Calculated properties

* Rb2CaZn2Se2S2 [Cm]: PBEsol average high-frequency dielectric constant 4.870, static refractive index n(0) averaged over directions 2.207
* AsCa2LiNaP [Pm, monoclinic], (2,2) superlattice: PBEsol average high-frequency dielectric constant 6.411, static refractive index n(0) averaged over directions 2.532
* Mg6STe5 [Pm, monoclinic]: EV93 average high-frequency dielectric constant 4.932, static refractive index n(0) averaged over directions 2.221
* cadmium hafnate [R-3, rhombohedral]: r2SCAN+D3(BJ)-ATM average high-frequency dielectric constant 4.292, static refractive index n(0) averaged over directions 2.072, n_e − n_o -0.082
* wurtzite magnesium telluride, -3% axial strain along [11-20] at fixed cross-section: HLE16 average high-frequency dielectric constant 4.328, static refractive index n(0) averaged over directions 2.080
* Na2CdBr2Cl2 [Cmmm]: PBEsol average high-frequency dielectric constant 3.106, static refractive index n(0) averaged over directions 1.762
* BaLi2O4Sn [I-42m, tetragonal]: r2SCAN average high-frequency dielectric constant 3.455, static refractive index n(0) averaged over directions 1.859, n_e − n_o 0.037
* Cd2O8Sn3 [C2/m, monoclinic]: r2SCAN average high-frequency dielectric constant 3.967, static refractive index n(0) averaged over directions 1.992
* AsKNa2S4 [I-42m, tetragonal]: PBEsol average high-frequency dielectric constant 3.948, static refractive index n(0) averaged over directions 1.987
* davemaoite (calcium metasilicate) [Pm-3m, cubic]: r2SCAN+D3(BJ) average high-frequency dielectric constant 3.545, static refractive index n(0) averaged over directions 1.883, n_e − n_o 0.000 [experimental value: CaSiO3 (wollastonite, P-1): refractive index = 1.632 (at 589 nm, single listed value), size of the birefringence = 0.014 (single crystal, at 589 nm)]
* silica [P1, triclinic]: PBEsol average high-frequency dielectric constant 2.060, static refractive index n(0) averaged over directions 1.435 [experimental value: SiO2 (amorphous): electronic permittivity = 2.25; SiO2 (amorphous, vitreous silica): refractive index = 1.45]
* ZnSnTeO6 [P312], on the lattice of CdSnTeO6: PBEsol (remark: doubtful) average high-frequency dielectric constant 4.658, static refractive index n(0) averaged over directions 2.158